Computed values

Zr₂₀Sb₁₂N₃I (P-31m); DFT-r2SCAN; E_form: -0.96 eV per atom
CaCd2Sb2 (P-3m1); r2SCAN+rVV10; distance to the convex hull: 0.0 meV/atom; E_coh: 2.67 eV per atom; calculated density: 5.94 g cm⁻³; formation enthalpy with spin-orbit coupling: -0.578 eV per atom
Zr₂PdAuGa₂ intermetallic (P-3m1), 2 + 2 superlattice; DFT-r2SCAN; density of states within about 0.4 eV of the Fermi energy: 0.524 states/eV per atom; arithmetic mean of the Voigt and Reuss shear moduli: 56.92 GPa; E_Hill: 149.6 GPa; Voigt-Reuss-Hill Poisson ratio ν_VRH: 0.314; isotropic aggregate VP: 4.638 km/s; polycrystalline shear wave velocity: 2.413 km/s
LuNiZn₄ intermetallic (F-43m); PBEsol+DMFT; maximum long-time d-shell magnetic moment in the paramagnetic phase: 0.107 μB; max. instantaneous d moment: 0.965 μB; effective mass enhancement: 1.159